Computed values

Task: estimate the r²SCAN result for PbCaS2 (space group R-3m).
Answer: formation enthalpy -1.55 eV/atom

Q: What does r²SCAN+rVV10 give for C15H18N2O3 (space group P-1, no. 2)?
A: The electron DOS effective mass is 7.8 m_e, the N_c at 300 K is 5.4e+20 per cm³, the energy separation to the next conduction band is 0.09 eV, the valence-band hole effective mass is 39 m_e, the valence band DOS mass is 15 m_e and the VB effective density of states at 300 K is 1.5e+21 per cm³.

Task: estimate the HSE06 result for SiC (space group P3m1) (+1.5% uniaxial strain along [11-20]).
Answer: wavenumber of the lowest-lying optical phonon at the Brillouin zone centre (negative if imaginary) 169.9 cm⁻¹

Q: What does r²SCAN give for Sc4SiSb (space group C2/c, no. 15)?
A: The EFG V_zz (Si) is 4.64 ×10²¹ V/m², the Si quadrupolar asymmetry parameter η_Q is 0.01, the EFG V_zz (Sb) is 7.97 ×10²¹ V/m², the Sb quadrupolar asymmetry parameter η_Q is 0.76, the unsigned quadrupole coupling constant (QCC) of Sb is 105 MHz and the highest-frequency Sb NQR line is 28.8 MHz.

Q: What does WC give for CoCaSb2 (space group P4/nmm, no. 129) (at a pressure of 6 GPa)?
A: The total magnetic moment per atom is 0.14 Bohr magnetons per atom.

Q: What does r²SCAN give for matlockite-type SrClF (space group P4/nmm, no. 129)?
A: The conduction-band effective mass parallel to the ab plane is 0.47 m_e and the electron effective mass along [001] is 0.89 m_e.

Q: What does r²SCAN give for HfEuO3 (space group Imma, no. 74)?
A: The modulus of the Eu atomic spin moment with SO coupling is 6.69 Bohr magnetons and the total spin magnetic moment with spin-orbit coupling is 6.98 μB per formula unit.

Task: estimate the HISS result for HgZn2AgMg2 (space group C2/m, no. 12).
Answer: wavenumber of the lowest-lying optical phonon at the Brillouin zone centre (negative if imaginary) 13.40 cm⁻¹

Q: What does r²SCAN give for Pb3Y4F18 (space group P-421c)?
A: The formation enthalpy is -3.73 eV/atom.

Q: What does r²SCAN give for Zn2La2SbAsO2 (space group P4mm, no. 99) (absolute temperature 600 K)?
A: The frequency ω at which the normalized cumulative κ_L reaches 50% is 51 cm⁻¹ and the frequency ω at which the normalized cumulative κ_L reaches 90% is 327 cm⁻¹.

Q: What does r²SCAN give for a (103) slab of Ruddlesden–Popper Ru2Sr3O7 (space group I4/mmm, no. 139) (outermost layer a half-occupied layer of O, subsurface Sr)?
A: The vacuum work function is 3.10 eV.

Q: What does r²SCAN give for BaBiSe2O6Cl (space group Cmc2_1, no. 36)?
A: The selenium 4p occupation number per atom is 2.1, the normalized first moment of the occupied Se 4p projected density of states about the VBM is -4.59 eV, the chlorine 3p occupation number per atom is 5.7, the normalized first moment of the occupied Cl 3p projected density of states about the VBM is -1.14 eV, the oxygen 2p occupation number per atom is 4.9 and the normalized first moment of the occupied O 2p projected density of states about the VBM is -2.47 eV.

Task: estimate the r²SCAN with HSE06 band edges result for a vacant H site in MgK2H4 (space group I4/mmm, no. 139) (Wyck. 4e, frac. coords [0, 0, 0.15]).
Answer: ZPL position for hole capture by a center of charge 0 2.70 eV, reorganisation energy λ for hole capture by a centre of charge 0 0.77 eV, mean energy of the phonons coupled to hole capture by a centre of charge 0 93 meV, HR factor S, lower limit (h⁺ capture, charge state 0) 8.3, classical barrier for nonradiative hole capture in charge state 0 1.19 eV and photoluminescence peak energy for radiative recombination of a valence-band hole with the defect in charge state 0 1.92 eV

Task: estimate the LDA result for NbPd4 (space group I4/m) (-0.5% biaxial strain in the (001) plane).
Answer: electronic DOS in a window of about ±0.2 eV centered on the Fermi energy 0.807 states/eV per atom

Q: What does r²SCAN give for IrZrLiGe (space group F-43m, no. 216)?
A: The volume is 15.3 Å3/atom.

Q: What does r²SCAN give for Ti3C2P (space group P6_3/mmc, no. 194)?
A: The electronic DOS in a window of about ±0.4 eV centered on the Fermi energy is 0.348 states/eV per atom.